Simulation summary

* monoclinic KCuH2 in No. 15: diffusion Monte Carlo on cohesion (with LDA's fixed nodes) E_coh (DMC) 2.27 eV per atom
* triclinic strontium metasilicate in No. 2: diffusion Monte Carlo on cohesion (with LDA's fixed nodes) E_coh (DMC) 6.22 eV per atom
* cubic silicon tetrafluoride in No. 217: diffusion Monte Carlo on cohesion (with LDA's fixed nodes) E_coh (DMC) 5.13 eV per atom
* tetragonal Ca7Sb3ON in No. 107: diffusion Monte Carlo on cohesion (with LDA's fixed nodes) E_coh (DMC) 3.88 eV per atom
* LaO2H in I4/mcm: diffusion Monte Carlo on cohesion (with LDA's fixed nodes) E_coh (DMC) 5.63 eV per atom
* trigonal antimony telluroiodide in No. 156: diffusion Monte Carlo on cohesion (with LDA's fixed nodes) E_coh (DMC) 2.32 eV per atom
* Ba3Zr3O6N2 in C2/m: diffusion Monte Carlo on cohesion (with LDA's fixed nodes) E_coh (DMC) 6.55 eV per atom
* rhombohedral KIO3 in R3m: diffusion Monte Carlo on cohesion (with LDA's fixed nodes) E_coh (DMC) 3.00 eV per atom
* rhombohedral NaScSe2 in No. 166: diffusion Monte Carlo on cohesion (with LDA's fixed nodes) E_coh (DMC) 4.31 eV per atom
* ClO2F in Cm: diffusion Monte Carlo on cohesion (with LDA's fixed nodes) E_coh (DMC) 1.96 eV per atom
* CaHBr in P4/nmm: diffusion Monte Carlo on cohesion (with LDA's fixed nodes) E_coh (DMC) 3.44 eV per atom
* orthorhombic Ca3AlAs3 in No. 62: diffusion Monte Carlo on cohesion (with LDA's fixed nodes) E_coh (DMC) 3.63 eV per atom